At the DFT (PBEsol) level, Sn2Si (I41/amd) shows a transverse wave speed c_T in a polycrystalline solid of 2.370 km/s and a Debye temperature derived from elastic moduli of 276.4 K.
At the DFT (PBEsol) level, BaHg (R-3m) shows a transverse wave speed c_T in a polycrystalline solid of 1.398 km/s and a Debye temperature derived from elastic moduli of 142.7 K.